## CsSrP (space group P4/nmm)
hybrid DFT (HSE06) results
conventional cell volume: 234.7 Å³
number of atoms in the cell: 6

## orthorhombic LuMnSi2 (space group Pnma)
DFT (PBE) results
conventional cell volume (Z = 4): 253.3 Å³

## tetragonal Ni3AuIn2 (space group I4mm)
SevenNet-0 (machine-learned potential) results
conventional cell volume: 196.1 Å³
number of formula units Z: 2

## tetragonal LaHfIr2 (space group P4/mmm)
DFT-LDA results
conventional cell volume (4 atoms): 75.80 Å³
volume per atom: 18.95 Å³

## cubic Li2RuGe (space group F-43m)
DFT (PBEsol) results
conventional cell volume (16 atoms): 202.4 Å³

## trigonal Sc2ZrN3 (space group P-3m1)
PET-OMat-S (machine-learned potential) results
conventional cell volume: 70.30 Å³
number of atoms in the cell: 6

## orthorhombic Mg2InN (space group Cmcm)
DFT (r2SCAN) results
conventional cell volume: 268.5 Å³
number of formula units Z: 4

## triclinic Cu2MoTe5 (space group P1)
r2SCAN+rVV10 results
conventional cell volume (56 atoms): 1467 Å³
volume per atom: 26.20 Å³

## rhombohedral MgGa2HfO6 (space group R3)
DFT (r2SCAN) results
conventional cell volume (hexagonal axes): 314.5 Å³
number of atoms in the cell: 30

## cubic BiTe (space group Fm-3m)
DFT-LDA results
conventional cell volume (8 atoms): 255.0 Å³

## MnIrAl2 (space group P4/mmm)
DFT (r2SCAN) results
conventional cell volume (4 atoms): 54.32 Å³

## cubic LiPtBe4 (space group F-43m)
DFT (r2SCAN) results
conventional cell volume: 226.1 Å³
number of formula units Z: 4

## tetragonal WNb2Al (space group P4/mmm)
optB88-vdW results
conventional cell volume (Z = 1): 68.51 Å³

## hexagonal KSnAs (space group P63mc)
MS2 results
conventional cell volume: 187.9 Å³
number of atoms in the cell: 6
volume per atom: 31.31 Å³

## TaSn3Te8 (space group P-3m1)
rev-vdW-DF2 results
conventional cell volume: 362.8 Å³
number of formula units Z: 1

## RbMnO2 (space group C2/c)
r2SCAN+U results
conventional cell volume: 345.0 Å³
number of formula units Z: 4

## UAl3 (space group Pm-3m)
r2SCAN-L results
conventional cell volume: 80.88 Å³
number of atoms in the cell: 4

## Y5Ge3C (space group P63/mcm)
DFT (r2SCAN) results
conventional cell volume (Z = 2): 406.1 Å³
volume per atom: 22.56 Å³

## TaNbAsP (space group Pc)
DFT (r2SCAN) results
conventional cell volume: 133.2 Å³
number of formula units Z: 2

## tetragonal LaPtAuGa2 (space group P4/nmm)
DFT (r2SCAN) results
conventional cell volume (Z = 2): 201.9 Å³

## trigonal TlCdCrBr6 (space group P312)
SevenNet-l3i5 (machine-learned potential) results
conventional cell volume: 309.8 Å³
number of atoms in the cell: 9
volume per atom: 34.42 Å³

## rhombohedral CuInCl4 (space group R-3m)
PBE+D3(BJ) results
conventional cell volume (hexagonal axes, Z = 3): 408.0 Å³

## triclinic Pb2Bi2AsPO10 (space group P1)
hybrid DFT (HSE06) results
conventional cell volume (16 atoms): 259.7 Å³

## lonsdaleite (C) (space group P63/mmc)
DFT (PBE) results
conventional cell volume: 22.94 Å³
number of atoms in the cell: 4
volume per atom: 5.736 Å³

## NbPt2Co (space group P4/mmm)
PET-OMat-S (machine-learned potential) results
conventional cell volume: 59.07 Å³
number of formula units Z: 1

## monoclinic LaBiZnO4 (space group Pc)
r2SCAN+rVV10 results
conventional cell volume: 205.2 Å³
number of atoms in the cell: 14

## tetragonal ordered Ba0.25Sr0.75NiSi (space group I4mm)
DFT (PBEsol) results
conventional cell volume (24 atoms): 557.8 Å³

## trigonal ZrSi7C8 (space group P3m1)
DFT (r2SCAN) results
conventional cell volume (Z = 1): 176.6 Å³

## NaBaScCl6 (space group P-31c)
r2SCAN+rVV10 results
conventional cell volume: 519.1 Å³
number of formula units Z: 2
volume per atom: 28.84 Å³

## orthorhombic Ga3P2As (space group Imm2)
DFT (r2SCAN) results
conventional cell volume: 252.5 Å³
number of atoms in the cell: 12

## trigonal RbEuGdF6 (space group P-3)
DFT (PBE) results
conventional cell volume (18 atoms): 309.6 Å³
volume per atom: 17.20 Å³

## orthorhombic ordered Ba0.5Ca0.5Al2Se2Te2 (space group C222)
DFT (r2SCAN) results
conventional cell volume (28 atoms): 870.5 Å³
volume per atom: 31.09 Å³